- SnGa2CdAs4 (space group No. 121): rev-vdW-DF2 ΔH_f -0.18 eV atom⁻¹
- glassy Zn0.56Ga0.29Zr0.15O1.29: r2SCAN+rVV10 (remark: a learned potential made the glass; this method failed its lab check; its conductivities tend to be low) AF thermal conductivity at 100 K 0.485 W/(m K), AF thermal conductivity at 150 K 0.640 W/(m K), AF thermal conductivity at 200 K 0.744 W/(m K), AF thermal conductivity at 250 K 0.815 W/(m K), AF thermal conductivity at 400 K 0.925 W/(m K), AF thermal conductivity at 500 K 0.958 W/(m K)